Calculated properties

compound	space group	theory	electron-phonon interaction constant lambda	average distance an electron travels between collisions at 300 K [nm]
rock-salt TiC	Fm-3m	r2SCAN	0.204	23.26